First-principles data

Compound & Symmetry & System & Theory & Result \\
\hline
IrNi & P4/mmm & on the lattice of IrRh & DFT (PBEsol) & directionally averaged resistivity–mean free path product 5.121 10⁻¹⁶ Ω m²; basal-plane ρλ 4.896 10⁻¹⁶ Ω m²; (ρλ)_c 5.641 10⁻¹⁶ Ω m² \\
HfZrSn & I4mm & - & DFT (PBEsol) & directionally averaged resistivity–mean free path product 29.16 10⁻¹⁶ Ω m²; basal-plane ρλ 39.28 10⁻¹⁶ Ω m²; (ρλ)_c 19.25 10⁻¹⁶ Ω m²; VRH Poisson's ratio 0.313 \\